DFT results

Cu(BF4)2 (copper(II) tetrafluoroborate) in #12, (100)-oriented surface, top layer F, then B, F and 2 F, from the bulk band edges by r2SCAN+rVV10 => surface ionization potential 9.55 eV
TaPd5Cu2 in I4/mmm by r2SCAN (remark: without LO-TO splitting) => ω_max(Γ) 220 cm-1
C14H12CdN6O2S2 in #14 by r2SCAN+rVV10 => E_f -0.15 eV/atom
F-43m VFeSb(110)/Pm-3m KHgF3(110) heterojunction by r2SCAN+rVV10 with HSE06 band edges => valence-band edge of VFeSb above that of KHgF3 0.91 eV, conduction-band edge of VFeSb above that of KHgF3 0.19 eV
RaBiO3 in C2/m by r2SCAN => formation energy relative to the convex hull 0.0 meV atom⁻¹, crystal binding energy relative to isolated atoms 4.39 eV/atom, density 9.38 g/cm3, formation energy with SOC -1.841 eV/atom
InGaZnO4 in P2/m, Mg on Zn's site next to a vacancy of In, an ordered alloy by HSE06 (remark: the host may rearrange around Mg_Zn–v_In(0); Mg_Zn–v_In can rearrange into a lower defect) => metastable acceptor ionization energy (-/0) 1.24 eV, metastable trap depth Ec − Et (-/0) 1.75 eV
Zn3Hg4Te7 in #160, R3m ordered phase, 43% dissimilar pairs by r2SCAN => density 6.913 g/cm3, mean nearest-neighbour (NN) spacing 2.720 Å, a-axis lattice constant 4.505 Å, unit-cell edge length c 77.54 Å
GaCuTeSe in #24, P substitutional on Te by a hydrogen-like model (on r2SCAN+rVV10's band mass) (remark: a hydrogen-like estimate) => EA − EV 0.03 eV, min(ET − EV, EC − ET) for the deepest defect level 0.03 eV